- Pd3Pb2Sb [P63/mmc, No. 194], spin-orbit: if heavy: the Boltzmann equation for a metal (on r2SCAN's electron-phonon coupling, with PBEsol's spin-orbit correction) phonon-limited resistivity at 300 K 28.09 μΩ cm, phonon-limited resistivity at 300 K along the best direction in r2SCAN, with any correction for spin-orbit coupling 22.88 μΩ cm, ratio of the highest to the lowest resistivity by direction in r2SCAN, with any correction for spin-orbit coupling 2.25, mean free path of electrons at 300 K in r2SCAN, with any correction for spin-orbit coupling 5.6 nm, Drude lifetime of the electrons at 300 K in r2SCAN, with any correction for spin-orbit coupling 6.1 fs, resistivity at 300 K of a square wire 8 nm wide in r2SCAN, with any correction for spin-orbit coupling 36.3 μΩ cm
- CuBe7B2 [P4mm, No. 99], spin-orbit: if heavy: phonons alone in r2SCAN, at 300 K phonon-limited resistivity at 300 K 8.37 μΩ cm, mean free path of electrons at 300 K in r2SCAN, with any correction for spin-orbit coupling 21.3 nm